Calculated properties

With PET-OMat-S (machine-learned potential), we obtain for TaNb2Mn3 [P4/mmm] a volume of 14.4 Å³/atom. With r2SCAN with HSE06 band edges, we obtain for a vacancy on the Al sublattice in AgAlP2S6 [Fdd2] (remark: further charges may be stable) a unpaired electrons (charge 0) of 1 and a unpaired electrons (charge -3) of 0.00. Calculations on Cu2ZnSiSe4 [Pmn21] with r²SCAN yield a largest shear thickness coupling k2 of 0.1 %, a largest clamped film e31f of 0.08 C/m² and a largest harvesting figure of 0.1 GPa. Calculations on LuWO4 [P2/c] (300 K) with r2SCAN+U yield a frequency below which heat is carried (50%) of 60 cm-1 and a frequency below which heat is carried (90%) of 234 cm-1.